Computed values

We ran r²SCAN on GePbSi2C3Sn (space group Cm) and found that its unit cell volume is 253.6 Å³ and its number of formula units Z is 2.
We ran r²SCAN on Sn2LiNaCl6 (space group R3) and found that its unit cell volume (hexagonal axes) is 841.4 Å³ and its number of formula units Z is 3.
We ran r²SCAN+D3(BJ) on C10H6O6 (space group C2/c) and found that its unit cell volume is 862.1 Å³, its number of formula units Z is 4 and its volume per atom is 9.797 Å³.
When RbICl (space group P-1) is calculated with SevenNet-0 (machine-learned potential), the unit cell volume (Z = 2) is 265.4 Å³.
We ran r²SCAN+rVV10 on L10 HgPt and found that its unit-cell volume is 34.61 Å³ and its number of atoms in the cell is 2.
We ran r²SCAN on ReFeCo (space group P3m1) (remark: doubtful) and found that its unit cell volume (Z = 1) is 38.49 Å³.
When Ir3TeS (space group R3) is calculated with PBEsol, the unit cell volume (hexagonal axes) is 263.2 Å³ and the number of atoms in the cell is 15.
When Mg3HgSe2Te2 (space group R3m) is calculated with LDA+U, the cell volume V (hexagonal axes) is 699.9 Å³, the number of formula units Z is 3 and the volume per atom is 29.16 Å³.
When ZnRh2Ta (space group Pmmm) is calculated with r²SCAN-L, the volume of the unit cell is 59.50 Å³ and the number of formula units Z is 1.
We ran r²SCAN-L on orthorhombic cesium lead bromide and found that its conventional cell volume is 757.2 Å³ and its number of formula units Z is 4.
We ran r²SCAN0 on Sn8Sr7NaF48 (space group Fm-3m) and found that its cell volume is 5251 Å³ and its number of atoms in the cell is 256.
When MoZr2BN2 (space group Cmcm) is calculated with r²SCAN, the unit cell volume (24 atoms) is 275.8 Å³.
We ran rVV10 on Au2P2Se3S (space group P1) and found that its cell volume is 192.7 Å³, its number of formula units Z is 1 and its volume per atom is 24.09 Å³.
When In2BaP2 (space group P21/m) is calculated with r²SCAN+rVV10, the unit cell volume (Z = 4) is 544.2 Å³ and the volume per atom is 27.21 Å³.
We ran PET-OMat-S (machine-learned potential) on Fe3Co3LiSiGe3 (space group R3m) and found that its unit cell volume (hexagonal axes) is 406.5 Å³ and its number of atoms in the cell is 33.
We ran r²SCAN on ZnLa9 (space group P4/mmm) and found that its volume of the unit cell (Z = 1) is 349.2 Å³ and its volume per atom is 34.92 Å³.
When CdRh5 (space group P4/mmm) is calculated with r²SCAN+rVV10, the cell volume V is 86.27 Å³, the number of atoms in the cell is 6 and the volume per atom is 14.38 Å³.
We ran PET-OMat-S (machine-learned potential) on Pd3Mn3Fe (space group Cm) (remark: not the ground state) and found that its volume of the unit cell is 198.5 Å³ and its number of formula units Z is 2.
We ran HSE06+D3 on C10H7F2N3O (space group P-1) and found that its volume of the unit cell is 467.6 Å³, its number of formula units Z is 2 and its volume per atom is 10.17 Å³.
We ran r²SCAN on SnAg2Te3 (space group Imm2) and found that its cell volume V is 403.2 Å³, its number of formula units Z is 2 and its volume per atom is 33.60 Å³.
We ran r²SCAN+D3(BJ)+SOC on Li2LaBiTe4 (space group P2/m) and found that its unit cell volume (Z = 1) is 241.4 Å³.
We ran LDA on TiNbPb2O6 (space group Pmm2) and found that its volume of the conventional unit cell is 125.3 Å³ and its number of atoms in the cell is 10.
We ran PET-OMat-S (machine-learned potential) on Sn4CoCu (space group I422) and found that its volume of the unit cell is 238.3 Å³, its number of atoms in the cell is 12 and its volume per atom is 19.86 Å³.
When C7H6Br2N4Zn (space group P21/c) is calculated with r²SCAN+rVV10, the volume of the conventional unit cell (Z = 4) is 1011 Å³.